First-principles data

Compound, Symmetry, Method, Result
Mg1 Mo2 Si2, P4/mbm, BLYP, unit cell volume (Z = 2) 153.4 Å³; volume per atom 15.34 Å³
Al2 F12 Ga1 Na3, P1, r2SCAN, unit cell volume 243.9 Å³; number of formula units Z 1
ScLuAl2O6, P-3m1, MACE-MPA-0 (machine-learned potential), unit cell volume 109.7 Å³; number of formula units Z 1
As2 Cs1 Mg4 Sb1, P4/mmm, r2SCAN+rVV10, unit cell volume 226.7 Å³; number of atoms in the cell 8
Cu1 Ho1 O2, R-3m, r2SCAN, "unit cell volume (hexagonal axes, Z = 3) 180.2 Å³; volume per atom 15.02 Å³"
K7 Li1 S4, P-43m, PBEsol, unit cell volume 372.0 Å³; number of formula units Z 1; volume per atom 31.00 Å³
IrCo3Si8, Cmmm, SevenNet-0 (machine-learned potential), unit cell volume 327.3 Å³; number of formula units Z 2; volume per atom 13.64 Å³
thoreaulite (SnTa2O6), -, PET-OMAD-S (machine-learned potential), unit cell volume (Z = 4) 463.6 Å³; volume per atom 12.88 Å³
C2 In2 V1 Zr3, P3m1, TM, unit cell volume (Z = 1) 134.7 Å³
Ag3 F1 O4 Se1, P-43m, r2SCAN, unit cell volume 132.8 Å³; number of atoms in the cell 9
Cs2 Pd1 Sb2, Cmcm, HSE06, unit cell volume (20 atoms) 809.0 Å³; volume per atom 40.45 Å³
Ba1 Br1 S1, Immm, HSE06, unit cell volume 427.9 Å³; number of formula units Z 4; volume per atom 35.66 Å³
Br1 I2 Pu1, Immm, r2SCAN+rVV10, unit cell volume 330.8 Å³; number of atoms in the cell 8
Sn1 Ti3, Pm-3m, WC, unit cell volume (4 atoms) 70.40 Å³
B2 IrGa, -, r2SCAN, unit cell volume 27.79 Å³; number of atoms in the cell 2
Al6 As3 N1 P2, P31m, MACE-MPA-0 (machine-learned potential), unit cell volume (Z = 1) 236.1 Å³
LiPd2Au9, P-3m1, MACE-MPA-0 (machine-learned potential), unit cell volume (12 atoms) 207.2 Å³; volume per atom 17.26 Å³
Hg1 La1 Mg2 P3, P63/mmc, PBEsol, unit cell volume (Z = 2) 329.2 Å³
Ta2 Zr1, Fd-3m, HSE06, unit cell volume (24 atoms) 483.7 Å³
Al2 Se1 Sn2 Te1, P2/m, rev-vdW-DF2, unit cell volume 369.1 Å³; number of formula units Z 2; volume per atom 30.76 Å³
α-Ta, -, LDA, unit cell volume (2 atoms) 34.36 Å³
Br3 P1 Sr3, Pm-3m, HSE06, unit cell volume (Z = 1) 238.9 Å³
Co1 N1, Fm-3m, MS-PBEl, unit cell volume (Z = 4) 63.64 Å³; volume per atom 7.955 Å³
Sc2PdCu, P4/mmm, PBEsol, unit cell volume (Z = 1) 68.13 Å³; volume per atom 17.03 Å³